{"compound": "LiInGe2O6", "space_group": "Pbca", "method": "r2SCAN+rVV10", "magnetic moment [μB/formula unit]": 0.00}
{"compound": "RbTlAgCl6", "space_group": "C2, No. 5", "method": "r2SCAN+rVV10", "magnetic moment [μB/formula unit]": 0.00}
{"compound": "Hf2ZrN", "space_group": "C2221, No. 20", "method": "r2SCAN", "total spin moment [μB/formula unit]": 0.00}
{"compound": "BaSrRu2O6", "space_group": "Imm2, No. 44", "method": "r2SCAN", "remark": "another spin order may be lower", "total spin moment [μB/formula unit]": 4.02}
{"compound": "AgGeSb2Te5", "space_group": "P3m1, No. 156", "method": "r2SCAN+rVV10", "magnetic moment [μB/formula unit]": 0.00}
{"compound": "CsYHf2O6", "space_group": "P2/m, No. 10", "method": "r2SCAN0", "net moment [μB/formula unit]": 0.00}
{"compound": "MgPt2Ni", "space_group": "Cmmm, No. 65", "method": "r2SCAN", "magnetic moment [μB/formula unit]": 1.11}
{"compound": "Ba3CaMn4O12", "space_group": "P-3m1, No. 164", "method": "HSE06", "remark": "not the ground state", "total spin moment [μB/formula unit]": 12.0}
{"compound": "GeTeS", "space_group": "P21/c, No. 14", "method": "r2SCAN", "magnetic moment [μB/formula unit]": 0.00}
{"compound": "PbCdI2Br2", "space_group": "C2/m, No. 12", "method": "r2SCAN+rVV10", "magnetic moment per formula unit [μB]": 0.00}
{"compound": "V2OF4", "space_group": "C2/c", "method": "r2SCAN", "remark": "other calculations of this phase find no net moment", "total magnetic moment per formula unit [μB]": 4.00}
{"compound": "β-pyrochlore CsOs2O6", "method": "vdW-DF3-opt2", "total magnetic moment [μB per formula unit]": 0.00}
{"compound": "ZrVF6", "space_group": "Fm-3m, No. 225", "method": "r2SCAN+U", "total spin moment [μB per formula unit]": 0.00}
{"compound": "VSe", "space_group": "P63/mmc, No. 194", "method": "r2SCAN", "total spin moment [μB per formula unit]": 0.00}
{"compound": "LiBS2O8", "space_group": "C2", "method": "PBE", "total magnetic moment per formula unit [μB]": 0.00}
{"compound": "Tb3Al", "space_group": "Pm-3m, No. 221", "method": "PBE", "net moment [μB/formula unit]": 17.85}